Simulation summary

When RhTcHf2 (#225) is calculated with r²SCAN, the unit-cell volume (Z = 4) is 273.4 Å³.
When AlBAs2 (#38) is calculated with rVV10, the unit-cell volume (24 atoms) is 551.9 Å³.
When RbCsH2 (#166) is calculated with PBE+D3(BJ), the unit-cell volume (hexagonal axes) is 348.9 Å³ and the number of formula units Z is 3.
When In3P2 (P-3m1) is calculated with SOGGA11, the unit-cell volume (Z = 1) is 120.7 Å³.
When TlLiNa (#63) is calculated with r²SCAN, the unit-cell volume (12 atoms) is 291.4 Å³ and the volume per atom is 24.28 Å³.
When Ag2AuSn (P3m1) is calculated with MACE-MPA-0 (machine-learned potential), the unit-cell volume (Z = 1) is 81.34 Å³.
We ran GGA-PBE on TiHfBa2Se6 (#25) and found that its unit-cell volume (10 atoms) is 277.5 Å³ and its volume per atom is 27.75 Å³.
When AlInO3 (#155) is calculated with RPBE, the unit-cell volume (hexagonal axes) is 337.8 Å³, the number of atoms in the cell is 30 and the volume per atom is 11.26 Å³.